PBE gives SrMoS4 (I41/a) (remark: doubtful: it includes the strain energy of another functional's geometry) a ΔEf of -1.07 eV/atom.

PBE gives TaNiB (Cmcm) a mass per unit volume of 12.38 g cm⁻³, an energy relative to the most stable decomposition products of -12 meV/atom, an energy of cohesion of 7.01 eV/atom and a DOS at the Fermi level of 0.37 per eV per atom.

PBE predicts that La3ScAs5 (P63/mcm) has a mass per unit volume of 6.42 g cm⁻³, an energy of cohesion of 4.82 eV/atom and a DOS at the Fermi level of 0.29 per eV per atom.

r2SCAN+U gives VO2F (Pmn21) a mass per unit volume of 3.51 g cm⁻³ and an energy relative to the most stable decomposition products of 40 meV/atom.

PBE+D3(BJ) predicts that an isolated sheet of aluminum chloride (AlCl3) (C2/m) (N = 2 layers) has an energy of cleavage of 0.19 J/m².

HSE06@PBE predicts that MgHgZnTe3 (P3m1) has a theoretical band-gap energy of 1.25 eV.

PBEsol+DMFT at 600 K predicts that MnTcO3 (R-3) (double counting: following, kelvin: 600) has a proportion of states on the magnetic ions at the poorer edge of the DMFT band gap, defined as 0 if the gap is absent or set by a broad band of 63 %.

PET-OMAD-S (machine-learned potential) predicts that tantalum diboride (TaB2) (P6/mmm) (keeping the HfB2 lattice) has a wavenumber of the lowest-lying optical phonon at the Brillouin zone centre (negative if imaginary) of 331.8 cm-1.

r²SCAN gives Y5Ru2 (C2/c) a net spin moment of 0.00 μB per atom.

r²SCAN predicts that tin sesquioxide (Sn2O3) (R-3) has a volume of 17.7 Å^3/atom.

r²SCAN gives Rh3Hg4Tl2 (I4/mcm) a volume of 21.4 Å^3/atom.

rev-vdW-DF2 gives NaH2Se(SeH) (Cc) a volume of 19.4 Å^3/atom.

r²SCAN predicts that MgIrGe (Pnma) has a net spin moment of 0.00 μB per atom.

VASP (PBEsol with hybrid band edges) predicts that 4H-SiC, doped with 10^19.5 cm⁻³ Ga and 10^20 cm⁻³ Ge, grown at 2200 °C with anion share 1 has a log10 of the free hole concentration p in cm⁻³ of 15.97 and a thermodynamic supersaturation of 0.0253 eV.

PBEsol predicts that YScN2 (P-4m2) has a harmonic mean of the directional hole effective masses of 1.246 m0, a Voigt–Reuss–Hill shear modulus of 35.35 GPa, a VRH Young's modulus of 97.38 GPa, an elastic modulus C11 of 197.8 GPa and an elastic modulus C12 of 82.83 GPa.

WC predicts that ZrWSi (P3m1) has a ΔEf of 0.02 eV/atom.

PBEsol gives cubic zirconium trialuminide a bulk modulus B of 109 GPa.

HSE06 predicts that OsAsP (Pmn21) has a theoretical band-gap energy of 1.36 eV.

r²SCAN predicts that Hf5CuGe3 (P63/mcm) has a ΔEf of -0.60 eV/atom.

r²SCAN predicts that KThF5 (P212121) has a net spin moment of 0.00 μB per atom.

Our DFT code (LDA) gives Ge incorporated in Si(001) at ε = −2% under Br exposure with Δμ(Br) = −0.35 eV a γ of 0.594 J/m², a chemical potential at which the surface clears of -1.08 eV, a distance to the nearest boundary in the phase diagram of 0.73 eV and an energy of segregation of -0.0410 eV.

at 1064 nm, r2SCAN carried to HSE06's gap by Miller's rule gives RbZnVO4 (P31c) (wavelength: 1064) a maximum phase-matched effective nonlinear coefficient at 1064 nm of 0.00 pm/V, a squared phase-matched non-linear coefficient over refractive index cubed at 1064 nm of 0.00 pm²/V², a powder d_eff (λ = 1064 nm) of 2.76 pm/V and a largest nonlinear optical coefficient d at 1064 nm with all waves polarised in the same direction of 4.24 pm/V.

r2SCAN+D4 gives NbSeBr3 (P63/m) a theoretical band-gap energy of 1.08 eV.

HSE06 predicts that LaGeSbO6 (P312) has a theoretical Eg (direct) of 5.72 eV and a theoretical energy gap including spin-orbit interaction of 5.52 eV.

r2SCAN+rVV10 gives Tl2ZnS4 (P21/m) a hole effective mass in the heaviest direction of 6.16 m0, a separation ΔE between the top valence band and the next lower band at the hole band edge of 0.24 eV, a smallest splitting between the lowest and next conduction bands near the conduction band minimum of 0.67 eV, a smallest energy separation to the next band among states near the valence band maximum of 0.02 eV, an average effective mass of the heavier carrier of 1.35 m0 and an electron–hole directional contrast of 11.1.

PBEsol predicts that a neutral missing Na atom (VNa) (site 3 of 3) in Na3BiO4 (P2/c) (supercell size: 32 atoms, reference: pure elements) has a defect formation enthalpy ΔHf of 4.25 eV.

PBEsol predicts that HfSiC2 (P-4m2) (under biaxial strain of +1% in the (001) plane) has a Voigt–Reuss–Hill shear modulus of 42.31 GPa, a VRH Young's modulus of 117.1 GPa, an elastic modulus C11 of 303.3 GPa, an elastic modulus C12 of 65.93 GPa, an elastic modulus C13 of 128.1 GPa and an elastic modulus C33 of 255.5 GPa.

r²SCAN predicts that Y3Hg2Ga4 (P-62m) has a bulk modulus B of 77 GPa.

constrained RPA (on PBEsol's bands without spin) predicts that Na3MnF6 (P21/c) has a partially screened Coulomb interaction U of the frontier d bands (cRPA) of 6.8 eV, a Hund's exchange JH of the frontier d bands from constrained RPA of 0.51 eV, a frontier d-band interaction-to-bandwidth ratio U/W (cRPA) of 5.19 and a ratio of the intersite electron-transfer energy cost to the hopping-induced orbital broadening of 79.44.

r2SCAN+rVV10 gives CsYZnSe3 (Cmcm) (no spin) a ΔEf of -1.67 eV/atom.

SevenNet-l3i5 (machine-learned potential) gives W2IrAg (Pmm2) a ΔEf of 0.30 eV/atom.

an independent-particle absorption spectrum (r2SCAN+rVV10, shifted to HSE06's gap) gives LiInSi2As4 (I-4) (gap: HSE06, wavelength: 589, thickness: 500) a theoretical absorption onset relative to the band gap of 0.07 eV, a 589 nm refractive index of 3.75 and a birefringence at 589 nm of 0.079.